First-principles data

Compound, Space group, Theory, Formation energy [eV per atom]
LuAgSe2, P2_12_12_1, r2SCAN, -1.35